Calculated properties

| compound | symmetry | method | cell volume [Å³] | number of formula units Z |
|---|---|---|---|---|
| Mg₃RuPd₂Ge₃ | P6̄2m | HISS | 142.4 | 1 |